First-principles data

Formula & Case & Method & Work function [eV] \\
\hline
HfMn$_{3}$Ta$_{2}$ & film, in (110) orientation,, about 9 Å thick, with Re for the outermost Mn & EV93 & 4.30 \\